Computed values

formula, symmetry, theory, mean interatomic distance between silver and its 3 nearest neighbouring atoms [Å], mean interatomic distance between gold and its 3 nearest neighbouring atoms [Å]
Ba4AgAu3Sb4, C2, r2SCAN, 2.766, 2.759